Within PBEsol, TiZrCN [R3m] is found to have a (ρλ)_ab of 10.02 10⁻¹⁶ Ω m² and a ρλ product along [001] of 9.128 10⁻¹⁶ Ω m².
Within r2SCAN, ZrVMo [P3m1] (same cell size and shape as ZrNbMo) is found to have a (ρλ)_ab of 12.78 10⁻¹⁶ Ω m² and a ρλ product along [001] of 6.333 10⁻¹⁶ Ω m².
PtB₃ [P6̄m2] was studied in r2SCAN, where its (ρλ)_ab equals 12.53 10⁻¹⁶ Ω m² and its ρλ product along [001] equals 5.878 10⁻¹⁶ Ω m².
MoSi₂C₃ [I4̄m2] was studied in PBEsol, where its (ρλ)_ab equals 10.84 10⁻¹⁶ Ω m², its ρλ product along [001] equals 24.19 10⁻¹⁶ Ω m², its νH equals 0.329, its longitudinal wave velocity of the polycrystalline aggregate equals 8.449 km/s, its speed of sound (shear waves, polycrystal) equals 4.266 km/s and its ΘD (elastic) equals 637.0 K.
Within PBEsol, LaRuZnB₂ [I4̄m2] is found to have a (ρλ)_ab of 9.250 10⁻¹⁶ Ω m², a ρλ product along [001] of 13.93 10⁻¹⁶ Ω m², a νH of 0.270, a longitudinal wave velocity of the polycrystalline aggregate of 5.320 km/s, a speed of sound (shear waves, polycrystal) of 2.985 km/s and a ΘD (elastic) of 405.1 K.
ZrTiPd [I4mm] was studied in r2SCAN, where its (ρλ)_ab equals 12.19 10⁻¹⁶ Ω m² and its ρλ product along [001] equals 13.62 10⁻¹⁶ Ω m².
Within PBEsol, BaSrAuGe [R3m] (same cell size and shape as BaSrCuGe) is found to have a (ρλ)_ab of 19.58 10⁻¹⁶ Ω m² and a ρλ product along [001] of 47.39 10⁻¹⁶ Ω m².
Within SCAN+rVV10, Ag [Fm-3m] (+3% biaxial strain in the (111) plane, other dimensions held) is found to have a (ρλ)_ab of 8.910 10⁻¹⁶ Ω m² and a ρλ product along [001] of 8.645 10⁻¹⁶ Ω m².
Rh [P63/mmc] (+2% biaxial strain in the (0001) plane) was studied in PBEsol, where its (ρλ)_ab equals 4.215 10⁻¹⁶ Ω m², its ρλ product along [001] equals 3.801 10⁻¹⁶ Ω m², its strain energy Es equals 19.00 meV atom⁻¹ and its average in-plane stress (σxx + σyy)/2 (tensile > 0) equals 10.40 GPa.
TaPdGe [P6₃mc] was studied in PBEsol, where its (ρλ)_ab equals 25.05 10⁻¹⁶ Ω m², its ρλ product along [001] equals 12.55 10⁻¹⁶ Ω m², its νH equals 0.366, its longitudinal wave velocity of the polycrystalline aggregate equals 4.487 km/s, its speed of sound (shear waves, polycrystal) equals 2.061 km/s and its ΘD (elastic) equals 276.7 K.